DFT results

[r²SCAN] BiTi2Zr in P42/mmc, No. 131: net moment = 0.00 μB per atom
[r²SCAN] Rb2Cu(H2P2O7)2·2H2O in P-1: energy above hull = 5 meV/atom, cohesive energy = 4.48 eV/atom, density = 2.73 g/cm³
[r²SCAN] LaCuGa11 in C2/m: field gradient Vzz (La) = 8.60 ×10²¹ V/m², field gradient's asymmetry (La) = 0.57, quadrupole coupling size (La) = 42.8 MHz, highest NQR line (La) = 8.87 MHz, field gradient Vzz (Cu) = 0.67 ×10²¹ V/m², field gradient's asymmetry (Cu) = 0.06
[revTPSS] Ni3Rh2 in I4/mmm, No. 139: density of states within about 0.2 eV of the Fermi level = 1.512 states/eV per atom, spin polarisation near the Fermi level = -28.31 %, largest spin moment on one atom = 0.757 μB
[r²SCAN] Pd9Zr2La in P4/mmm, No. 123: plasma frequency = 3.32 eV, rms Fermi velocity = 7.79 ×10⁵ m/s, resistivity times mean free path = 36.2 ×10⁻¹⁶ Ω m², lowest plasma frequency = 3.13 eV, highest plasma frequency = 3.42 eV, resistivity times mean free path along best axis = 32.0 ×10⁻¹⁶ Ω m²
[r²SCAN] Nd2B5 in C2/c: energy of formation = -0.58 eV per atom
[r²SCAN] CuTi4O2 in Cmcm, No. 63: states at the Fermi level per eV per atom of its element (Ti 3d) = 0.85, states at the Fermi level per eV per atom of its element (Cu 3d) = 0.16, states at the Fermi level per eV per atom of its element (O 2p) = 0.048
[r²SCAN] Y2Ti2Co15 in R-3m: theoretical band gap = 0.00 eV
[r²SCAN] Mn3CrW2 in R-3m, No. 166: states at the Fermi level = 0.82 per eV per atom
[r2SCAN+rVV10] Ga3VN20O56(11-2) surface in C2, No. 5 (remark: perhaps lowered by a distortion): surface energy = 0.24 J/m²
[r2SCAN+rVV10] CeYTe3 in Cmcm: electron density of states mass = 0.65 m_e, effective density of conduction states at 300 K = 1.3e+19 per cm³, distance to the next conduction band of its spin = 0.36 eV, hole mass = 0.53 m_e, hole density of states mass = 0.55 m_e, effective density of valence states at 300 K = 1e+19 per cm³
[r²SCAN] ordered ScTe0.75Se0.25(110) surface in Cmmm, No. 65, top layer a half layer of Te, then Sc: tensile surface stress averaged over directions = 1.3 N/m
[r²SCAN] ZnCo4Si3 in R3, No. 146: elastic constant (C15) = 7.6 GPa
[HSE06] VTl3Se4 in I-43m, No. 217, substitutional lead on the thallium site: transition level above valence band (+1/0) = 1.33 eV, transition level below conduction band (+1/0) = 0.97 eV, transition level above valence band (0/-1) = 1.47 eV, transition level below conduction band (0/-1) = 0.83 eV
[r2SCAN+rVV10] Zr2GaTe4 in P2/m, No. 10: field gradient Vzz (Ga) = -1.04 ×10²¹ V/m², field gradient's asymmetry (Ga) = 0.54, quadrupole coupling size (Ga) = 4.32 MHz, highest NQR line (Ga) = 2.26 MHz
[r²SCAN] TaW3 in Immm, (101) surface, ending in half a plane of W over W and Ta: surface energy = 3.92 J/m²
[rev-vdW-DF2] Sn3AgSr2 in Cm, No. 8: energy of formation = -0.46 eV per atom
[r²SCAN] Y2Si2O7 in P21/m: mean electron mass = 0.49 electron masses
[r²SCAN] CrRuIrAl in F-43m: sizes of spin moments (with spin-orbit coupling, Cr) = 2.30 μB
[r²SCAN] BiAg2O3 in Pnna, No. 52: field gradient Vzz (Bi) = 6.21 ×10²¹ V/m², field gradient's asymmetry (Bi) = 0.90, quadrupole coupling size (Bi) = 63.4 MHz, highest NQR line (Bi) = 9.83 MHz
[HSE06 + spin-orbit coupling] As2Se2S in C2/m, No. 12: undoped conductivity over relaxation time (600 K) = 6.4e-05 ×10¹⁸ per Ω m s, undoped conductivity over relaxation time (900 K) = 0.0058 ×10¹⁸ per Ω m s
[PET-OMAD-S (machine-learned potential)] Ti2Co3NiAl6 in I4mm: lowest optical phonon at the zone centre (negative if imaginary) = 149.2 cm⁻¹
[r2SCAN with HSE06 band edges] As2O5 in P41212, Mo on As's site, site 4a at 0.1 0.1 0: transition level above valence band (+1/0) = 2.67 eV, transition level below conduction band (+1/0) = 1.02 eV
[r²SCAN] SnCu4Mn(110) surface in F-43m, No. 216, top layer a half layer of Cu, then MnCu2Sn: outer atoms move out from slab middle (Cu) = -0.26 Å
[r2SCAN+rVV10, against HSE06's band edges] C3H3O3N7 in P-1, Ga on C's site: defect's donor level, below the conduction-band bottom = 2.66 eV, defect's acceptor level, above the valence-band top = 2.88 eV, defect's deepest level, from the nearer band edge = 1.59 eV
[r²SCAN] WPuO6 in R-3, No. 148: net moment = 0.00 μB per atom
[PBEsol] AlSc2Y3N6 in C2/m, No. 12: lowest optical phonon at the zone centre (negative if imaginary) = -237.3 cm⁻¹
[r²SCAN] DyP5 in P21/m, No. 11: rms displacement along one axis at 298 K (Dy) = 0.079 Å, rms displacement along one axis at 298 K (P) = 0.083 Å
[PBEsol] LuMoO4Cl in P-1: volume = 16.6 Å³ per atom
[r²SCAN] Mg6PtGa in I4/mmm: absorption of a small sphere in water (400 to 700 nm) = 11 μm²/μm³, absorption of a small sphere in water (700 to 1350 nm) = 2.2 μm²/μm³
[a dielectric-dependent hybrid + spin-orbit coupling] CaSnO3/PbTiO3 interface on NdGaO3(001): hole barrier from the first layer into the second = -2.01 eV, theoretical first layer's gap = 5.32 eV, theoretical second layer's gap = 2.31 eV
[r2SCAN+rVV10] SrTiO3(100) [Pm-3m]/PrSF(001) [P4/nmm] junction: work of separation = 0.972 J/m², shortest distance across = 2.58 Å, interface dipole = 0.315 eV